Simulation summary

Y2AsO [R-3m]
functional: r2SCAN
resistivity–mean free path product along the worst axis: 20.9 ×10⁻¹⁶ Ω m²

Nd3Si2O8Cl [Pnma]
functional: r2SCAN
Si–O nearest-neighbor distance: 1.61 Å
Nd–O nearest-neighbor distance: 2.33 Å
Nd–Cl nearest-neighbor distance: 2.89 Å

A15 Cr3Pt [Pm-3n], +1.5% biaxial strain in the (111) plane
functional: rSCAN
density of states N(E) averaged over approximately E_F ± 0.2 eV: 1.444 states/eV per atom

Na₃CePu₃S₈ (sodium cerium plutonium sulfide) [No. 166]
functional: r²SCAN+rVV10
effective density of states in the valence band at 300 K: 9.5e+20 cm^-3
energy separation to the next valence band of the same spin: 0.00 eV
ΔE to VB top of opposite spin: 1.48 eV

Y₃Pd₂Ga₉ intermetallic [No. 71]
functional: r2SCAN
EFG tensor eigenvalue V_zz for Pd: 1.37 ×10²¹ V/m²
asymmetry parameter of the electric field gradient at Pd: 0.66
size of the Pd NMR quadrupolar coupling C_Q: 21.8 MHz
max. NQR freq. (Pd): 6.11 MHz

ScNbNi₂Sn₂ intermetallic [No. 160]
functional: r2SCAN
remark: signs depend on the cell's orientation
SHG tensor component d33: 290 pm/V
SHG tensor component d31: -69.0 pm/V
SHG tensor component d22: 4.02 pm/V

MnPd [Cmmm]
functional: r2SCAN
remark: not the ground state
lowest ω_opt(Γ) (< 0 if imaginary): 66.97 1/cm

MgSc₄Zr intermetallic [No. 123], (110) slab, film thickness 11.3 Å
functional: PET-MAD-S 1.6 (machine-learned potential)
surface energy: 1.22 J m⁻²

Cs₂RbRhF₆ (cesium rubidium rhodium fluoride) [No. 225]
functional: r²SCAN shifted to the HSE06 gap
long-wavelength index of refraction: 1.55
electronic contribution to the dielectric constant: 2.40
real refractive index (589 nm): 1.56
Abbe no.: 69
threshold energy for direct absorption of 1 per micrometer: 7.84 eV
theoretical E_onset − E_g: 3.15 eV

YScPd₂Al₄ intermetallic [No. 38]
functional: r2SCAN
n(Y 4d) per atom summed over filled states: 2.2
barycentre of the filled part of the Y 4d band referenced to the Fermi energy: -2.36 eV
n(Sc 3d) per atom summed over filled states: 1.7
barycentre of the filled part of the Sc 3d band referenced to the Fermi energy: -1.74 eV
n(Pd 4d) per atom summed over filled states: 9.3
barycentre of the filled part of the Pd 4d band referenced to the Fermi energy: -4.00 eV

LaCr₆S₈ (lanthanum chromium sulfide) [No. 148]
functional: r2SCAN
elastic stiffness constant C11: 105 GPa
elastic stiffness constant C12: 30.7 GPa
elastic stiffness constant C13: 47.0 GPa
elastic stiffness constant C33: 167 GPa
elastic stiffness constant C44: 38.5 GPa
elastic stiffness constant C14: 10.0 GPa

MgS (magnesium sulfide) [No. 216]
functional: G₀W₀@r²SCAN, with spin-orbit coupling where it matters, averaged at 300 K, over all directions
⟨m_h*⟩ (G₀W₀): 1.764 m_e

ScPtAlSi (scandium platinum aluminum silicide) [No. 12]
functional: r2SCAN
interband contribution to ε_2 at 3 eV: 15
interband contribution to ε_2 at 5 eV: 9.8

Ru₃CuAl₂ intermetallic [No. 156]
functional: MACE-MPA-0 (machine-learned potential)
lowest ω_opt(Γ) (< 0 if imaginary): 57.53 1/cm

Lu2O2Cl5 [Cmmm], on the lattice of U2O2Cl5
functional: r2SCAN
density of states N(E) averaged over approximately E_F ± 0.2 eV: 1.891 states/eV per atom

PtO₂F [No. 20]
functional: vdW-DF-C09
remark: doubtful: it relaxed to a cell whose proportions differ from the given one's by over 8%
formation energy: -0.63 eV per atom

amorphous Si21Se52Te27
functional: r²SCAN+rVV10
remark: a learned potential made the glass
phonon heat capacity C_v(500 K) in the harmonic approximation: 0.297 J g⁻¹ K⁻¹
phonon heat capacity C_v(600 K) in the harmonic approximation: 0.300 J g⁻¹ K⁻¹

Rh2ZnGa [Pmma]
functional: r2SCAN
reflectivity at 450 nm: 50 %
reflectivity at 550 nm: 51 %
reflectivity at 633 nm: 49 %
reflectivity at 650 nm: 49 %

TlCrVCl₆ (thallium chromium vanadium chloride) [No. 163]
functional: r²SCAN+U+rVV10
net magnetization: 0.29 T

Ta₄W intermetallic [No. 166]
functional: AM05
lowest ω_opt(Γ) (< 0 if imaginary): 134.7 1/cm

Ta₄Au intermetallic [No. 87], +2% biaxial strain in (110), no Poisson relaxation
functional: EAM (force field)
remark: doubtful: it relaxed to a cell whose proportions differ from the given one's by over 8%
lowest ω_opt(Γ) (< 0 if imaginary): 81.89 1/cm

Fr2Te5 [C2/m]
functional: r²SCAN+rVV10
E_above_hull: 0.0 meV atom⁻¹
calculated density: 5.95 g/cc
SOC-corrected formation energy: -0.646 eV per atom

As₃Se₂ [No. 166]
functional: optB86b-vdW
magnetic moment per atom: 0.00 μB/atom

La₃Pd₄Zn₄ intermetallic [No. 12]
functional: r2SCAN
5d-projected local density of states at the Fermi level per eV per lanthanum atom: 1.07
4f-projected local density of states at the Fermi level per eV per lanthanum atom: 0.12
4d-projected local density of states at the Fermi level per eV per palladium atom: 0.14
3d-projected local density of states at the Fermi level per eV per zinc atom: 0.009